{"compound": "film of Ni3Y on a-SiO2", "method": "DFT (r2SCAN)", "remark": "a learned potential made the glass", "WF_eff [eV]": 3.618, "separated-electrode WF [eV]": 2.946}
{"compound": "film of HfV on a-ZrO2", "method": "DFT (r2SCAN)", "remark": "a learned potential made the glass; this method failed a lab check: effective work function on HfO₂", "WF_eff [eV]": 3.727}
{"compound": "film of Mg3Ir on a-ZrO2", "method": "DFT (r2SCAN)", "remark": "a learned potential made the glass; this method failed a lab check: effective work function on HfO₂", "WF_eff [eV]": 3.557}
{"compound": "film of largely disordered PbZn on a-Al2O3, with 4.5 O/nm² at the interface", "method": "DFT (r2SCAN)", "remark": "a learned potential made the glass; this method failed its lab check", "WF_eff [eV]": 4.638}
{"compound": "film of BaGa on a-HfSiO4", "method": "DFT (r2SCAN)", "remark": "a learned potential made the glass; this method failed a lab check: effective work function on HfO₂", "WF_eff [eV]": 3.67}
{"compound": "crystalline Hf3TiC4 on amorphous Al2O3 with 2 O/nm² between them", "method": "DFT (r2SCAN)", "remark": "a learned potential made the glass; this method failed its lab check", "WF_eff [eV]": 3.414}
{"compound": "film of Zr3In on a-Al2O3", "method": "DFT (r2SCAN)", "remark": "a learned potential made the glass; this method failed a lab check: effective work function on HfO₂", "WF_eff [eV]": 3.705}
{"compound": "crystalline Ta3MoC4 on amorphous Al2O3", "method": "DFT (r2SCAN)", "remark": "a learned potential made the glass; this method failed its lab check", "WF_eff [eV]": 4.212}
{"compound": "film of W3Al on a-HfO2", "method": "DFT (r2SCAN)", "remark": "a learned potential made the glass; this method failed a lab check: effective work function on HfO₂", "WF_eff [eV]": 3.66}
{"compound": "film of IrNi on a-Al2O3", "method": "DFT (r2SCAN)", "remark": "a learned potential made the glass; this method failed a lab check: effective work function on HfO₂", "WF_eff [eV]": 4.56}
{"compound": "film of crystalline Pd on a-HfSiO4, with 7 O/nm² at the interface", "method": "DFT (r2SCAN)", "remark": "a learned potential made the glass; this method failed its lab check", "WF_eff [eV]": 6.919}
{"compound": "film of In3Zn on a-Al2O3", "method": "DFT (r2SCAN)", "remark": "a learned potential made the glass; this method failed a lab check: effective work function on HfO₂", "WF_eff [eV]": 3.972}
{"compound": "film of crystalline Mo3HfN4 on a-ZrO2, with 4.5 O/nm² at the interface", "method": "DFT (r2SCAN)", "remark": "a learned potential made the glass; this method failed its lab check", "WF_eff [eV]": 4.779}
{"compound": "largely disordered Zn3Pt on amorphous Al2O3 with 2 O/nm² between them", "method": "DFT (r2SCAN)", "remark": "a learned potential made the glass; this method failed its lab check", "WF_eff [eV]": 4.627}
{"compound": "film of In3V on a-SiO2", "method": "DFT (r2SCAN)", "remark": "a learned potential made the glass", "WF_eff [eV]": 4.11, "separated-electrode WF [eV]": 4.13, "unrelaxed Wad [J m⁻²]": 0.066}
{"compound": "film of crystalline TaTi on a-HfSiO4, with 2 O/nm² at the interface", "method": "DFT (r2SCAN)", "remark": "a learned potential made the glass; this method failed its lab check", "WF_eff [eV]": 4.071}
{"compound": "MnRu on amorphous Al2O3", "method": "DFT (r2SCAN)", "remark": "a learned potential made the glass; this method failed a lab check: effective work function on HfO₂", "WF_eff [eV]": 4.289}
{"compound": "crystalline VZrC2 on amorphous HfO2 with 4.5 O/nm² between them", "method": "DFT (r2SCAN)", "remark": "a learned potential made the glass; this method failed its lab check", "WF_eff [eV]": 3.692}
{"compound": "film of crystalline VW on a-Al2O3, with 4.5 O/nm² at the interface", "method": "DFT (r2SCAN)", "remark": "a learned potential made the glass; this method failed its lab check", "WF_eff [eV]": 4.406}
{"compound": "crystalline Ti3HfN4 on amorphous HfO2", "method": "DFT (r2SCAN)", "remark": "a learned potential made the glass; this method failed its lab check", "WF_eff [eV]": 3.607}
{"compound": "film of crystalline HfZrC2 on a-HfO2, with 7 O/nm² at the interface", "method": "DFT (r2SCAN)", "remark": "a learned potential made the glass; this method failed its lab check", "WF_eff [eV]": 3.612}